Computed values

Within r2SCAN with independent particles and HSE06's gap, hexagonal Ta7BiO19 (space group P-6c2, #188) is found to have an Abbe number V_d of 24.5, a difference in optical absorption threshold between polarizations of 0.02 eV, an electronic contribution to the relative permittivity at the independent-particle level of 4.99, a photovoltaic efficiency limit for an absorber thickness of 500 nm of 0.0 % and an α at λ = 589 nm of 0.00 per μm.